With AM05, we obtain for intermetallic ScRhZnCd3 (R3m) a volume of the unit cell (hexagonal axes) of 319.9 Å³ and a number of atoms in the cell of 18.
Calculations on Ti3SSe5 (P3m1) with optB88-vdW yield a volume of the unit cell (Z = 1) of 197.6 Å³ and a volume per atom of 21.96 Å³.
Calculations on RbLiSe (rubidium lithium selenide) (P4/nmm) with DFT (r2SCAN) yield a volume of the unit cell (6 atoms) of 159.5 Å³ and a volume per atom of 26.58 Å³.
With r2SCAN+U, we obtain for NiCo2(AsO4)2 (C2/m) a volume of the unit cell (26 atoms) of 278.2 Å³.
Calculations on Cd2PbZnSe4 (cadmium lead zinc selenide) (I-42m) with PET-OMAD-S+D3(BJ) (machine-learned potential) yield a volume of the unit cell (16 atoms) of 445.3 Å³.
With WC, we obtain for BaSrSH2 (C2/m) a volume of the unit cell (20 atoms) of 451.2 Å³.
With DFT (r2SCAN), we obtain for LiVTe2 (lithium vanadium telluride) (P63/mmc) a volume of the unit cell (Z = 2) of 174.2 Å³.
Calculations on intermetallic Sc4Li2AlGa3 (Amm2) with DFT (PBEsol) yield a volume of the unit cell of 379.3 Å³, a number of formula units Z of 2 and a volume per atom of 18.96 Å³.
Calculations on CuGaGe2P4 (I-42m) with HSE06+D3 yield a volume of the unit cell (Z = 2) of 300.2 Å³ and a volume per atom of 18.76 Å³.
Calculations on CdHgZn3Se5 (cadmium mercury zinc selenide) (Cm) with DFT (PBEsol) yield a volume of the unit cell of 495.5 Å³ and a number of atoms in the cell of 20.
Calculations on InSb3N2As2 (P3m1) with DFT (LDA) (remark: doubtful: it relaxed to a cell whose proportions differ from the given one's by over 8%) yield a volume of the unit cell of 189.0 Å³ and a number of atoms in the cell of 8.
With DFT (r2SCAN), we obtain for InAlPAs (Pmc21) a volume of the unit cell of 193.3 Å³ and a number of atoms in the cell of 8.
With AM05, we obtain for Ta2V2GeSi7 (Imm2) a volume of the unit cell of 328.2 Å³, a number of atoms in the cell of 24 and a volume per atom of 13.67 Å³.
Calculations on MgY3C (magnesium yttrium carbide) (Pm-3m) with DFT (PBEsol) yield a volume of the unit cell of 119.9 Å³ and a number of formula units Z of 1.
Calculations on BiFeO3 (bismuth iron oxide) (Pcca) with hybrid DFT (HSE06) yield a volume of the unit cell of 288.8 Å³, a number of formula units Z of 4 and a volume per atom of 14.44 Å³.
With DFT (r2SCAN), we obtain for La2AlSi2 (Immm) a volume of the unit cell of 235.9 Å³ and a number of formula units Z of 2.
With optB86b-vdW, we obtain for N2O (Pnma) a volume of the unit cell (12 atoms) of 187.3 Å³.
Calculations on La2Pd6SnGe (lanthanum palladium tin germanide) (C2/m) with DFT (PBEsol) yield a volume of the unit cell (20 atoms) of 403.2 Å³.
With DFT (r2SCAN), we obtain for Ba8Sb4OH2 (I4/mmm) a volume of the unit cell (Z = 2) of 1033 Å³ and a volume per atom of 34.42 Å³.
With DFT (r2SCAN), we obtain for MnZnC2O6 (R-3) a volume of the unit cell (hexagonal axes) of 294.1 Å³ and a number of formula units Z of 3.
Calculations on intermetallic TiAlIr2Co8 (P-4m2) with SevenNet-0 (machine-learned potential) yield a volume of the unit cell (12 atoms) of 145.0 Å³.
Calculations on Ca2Cu2AsSb (Amm2) with DFT (PBEsol) yield a volume of the unit cell of 251.7 Å³, a number of formula units Z of 2 and a volume per atom of 20.98 Å³.
Calculations on La3RuSbSiO2Cl (P4/nmm) with r2SCAN+rVV10 yield a volume of the unit cell of 376.9 Å³ and a number of formula units Z of 2.
With SOGGA, we obtain for Ba2ZnAgN (barium zinc silver nitride) (P4/mmm) a volume of the unit cell of 122.9 Å³ and a number of atoms in the cell of 5.
With PBE+D3(BJ), we obtain for SnSTe (P63mc) (remark: doubtful: it relaxed to a cell whose proportions differ from the given one's by over 8%) a volume of the unit cell (6 atoms) of 152.2 Å³ and a volume per atom of 25.37 Å³.
Calculations on GeSe (F-43m) with DFT (r2SCAN) yield a volume of the unit cell of 247.4 Å³ and a number of formula units Z of 4.
Calculations on HfZrSn2S8 (hafnium zirconium tin sulfide) (C2/m) with PET-OMAD-S (machine-learned potential) yield a volume of the unit cell (24 atoms) of 547.1 Å³.
With DFT (r2SCAN), we obtain for CsRbAu2SSe (Amm2) a volume of the unit cell of 449.1 Å³ and a number of formula units Z of 2.
Calculations on intermetallic ScGa2Al6 (C2/m) with DFT (r2SCAN) yield a volume of the unit cell (18 atoms) of 302.2 Å³.
With r2SCAN+rVV10, we obtain for Rb4HgAs2 (rubidium mercury arsenide) (R-3m) a volume of the unit cell (hexagonal axes, 21 atoms) of 872.1 Å³ and a volume per atom of 41.53 Å³.
With DFT (LDA), we obtain for tetrataenite (NiFe) a volume of the unit cell (2 atoms) of 20.70 Å³.
Calculations on CdZn4S3Se2 (R3m) with DFT (PBEsol) yield a volume of the unit cell (hexagonal axes) of 645.1 Å³ and a number of formula units Z of 3.